Simulation summary

1. beta-Rb2CO3: r²SCAN wavenumber of the most intense infrared band 1409 cm-1, IIR of the strongest band 1358 km/mol, sum of IR intensities 3098 km/mol, frequency of the highest polar LO mode 1498 cm-1
2. rhombohedral ScZr4Te8 (space group R-3m): r2SCAN+rVV10 real part of the dielectric constant at a wavelength of 633 nm 1.1, imaginary dielectric function ε2(633 nm) 7.6
3. tetragonal Mg30NiAlO32 (space group P4/mmm): HSE06 calculated energy gap 2.6 eV
4. monoclinic Ca3WO6 (010) covered by trigonal Si3N4 (10-10): r2SCAN+rVV10 W_sep 3.40 J/m^2, shortest interatomic distance across the interface 1.63 angstrom, interfacial dipole 3.38 eV